1. Ra3ThS7 (Imm2): r2SCAN+rVV10 mean Bader charge on radium atoms 1.51 e, mean Bader charge on thorium atoms 2.36 e, mean Bader charge on sulfur atoms -0.99 e
2. Hf3N (P6322): r2SCAN meta-GGA mean Bader charge on hafnium atoms 0.67 e, mean Bader charge on nitrogen atoms -2.02 e
3. Ca2Pd5Pt5 (Pmmm): r2SCAN meta-GGA mean Bader charge on calcium atoms 1.50 e, mean Bader charge on palladium atoms -0.19 e, mean Bader charge on platinum atoms -0.41 e
4. Cs2NaCmCl6 (Fm-3m): r2SCAN+rVV10 mean Bader charge on cesium atoms 0.89 e, mean Bader charge on sodium atoms 0.88 e, mean net Bader charge per curium atom 2.03 e, mean Bader charge on chlorine atoms -0.78 e
5. Sc4SnTe4 (C2/m): r2SCAN+rVV10 mean Bader charge on scandium atoms 1.62 e, mean Bader charge on tin atoms -1.70 e, mean Bader charge on tellurium atoms -1.19 e
6. InZrTe2 (P-3m1): r2SCAN+rVV10 mean Bader charge on indium atoms 0.47 e, mean Bader charge on zirconium atoms 1.64 e, mean Bader charge on tellurium atoms -1.05 e
7. ScGaSi (C2/m): r2SCAN meta-GGA mean Bader charge on scandium atoms 1.43 e, mean Bader charge on gallium atoms -0.45 e, mean Bader charge on silicon atoms -0.98 e
8. MgMn10N8 (C2/m): r2SCAN meta-GGA mean Bader charge on magnesium atoms 1.69 e, mean Bader charge on manganese atoms 1.14 e, mean Bader charge on nitrogen atoms -1.64 e
9. manganese dicyanamide (MnC4N6): r2SCAN meta-GGA mean Bader charge on manganese atoms 1.60 e, mean Bader charge on carbon atoms 1.78 e, mean Bader charge on nitrogen atoms -1.45 e
10. CaTaRu2 (P4/mmm): r2SCAN meta-GGA mean Bader charge on calcium atoms 1.21 e, mean Bader charge on tantalum atoms 1.33 e, mean Bader charge on ruthenium atoms -1.27 e
11. C3H4N4Na2O7 (C2/c): r2SCAN+rVV10 mean Bader charge on sodium atoms 0.90 e, mean Bader charge on carbon atoms 0.92 e, mean Bader charge on oxygen atoms -0.88 e, mean Bader charge on nitrogen atoms -0.22 e, mean Bader charge on hydrogen atoms 0.62 e
12. Zr4CP2N (P-3m1): r2SCAN meta-GGA mean Bader charge on zirconium atoms 1.83 e, mean Bader charge on carbon atoms -2.14 e, mean Bader charge on phosphorus atoms -1.61 e, mean Bader charge on nitrogen atoms -1.95 e